Computed values

r2SCAN+rVV10 gives GaAs(111)B/SrIn$_2$P$_2$(0001) an ideal work of separation of 1.60 J/m², a shortest interatomic distance across the interface of 2.57 Å and an interface dipole of 0.969 eV. r2SCAN+rVV10 predicts that MoP(10-10)/SrSnO$_3$(001) (remark: this method failed a lab check: work of separation) has an ideal work of separation of 1.62 J/m². r2SCAN+rVV10 predicts that NbGa$_3$(101)/hexagonal CdSe(11-20) (remark: this method failed a lab check: work of separation) has an ideal work of separation of 1.27 J/m². r2SCAN+rVV10 predicts that the ZrN(110)–Ni(001) interface has an ideal work of separation of 3.65 J/m², a work of adhesion W$_{ad}$ (at most 2γ_metal) of 3.65 J/m², a θ$_c$ of 75.4 deg and a separation between the metal and substrate slabs of 1.98 Å. r2SCAN+rVV10 predicts that Fm-3m Pt(111) on P63/mmc Ti3SiC2(0001) has an ideal work of separation of 6.10 J/m², a shortest interatomic distance across the interface of 2.47 Å and an interfacial contact potential of 0.98 eV. r2SCAN+rVV10 gives Cs$_2$GeF$_6$(111)/K$_2$Pt(111) an ideal work of separation of 0.25 J/m², a shortest interatomic distance across the interface of 2.83 Å and an interface dipole of -0.20 eV. r2SCAN+rVV10 predicts that I23 Bi12GeO20(100) on Fm-3m Rb2PbCl6(100) has an ideal work of separation of 0.34 J/m² and a shortest interatomic distance across the interface of 2.80 Å. r2SCAN+rVV10 gives Ti(0001)/Y$_3$TaO$_7$(110), coincidence cell 2 (remark: this method failed a lab check: work of separation) an ideal work of separation of 2.62 J/m².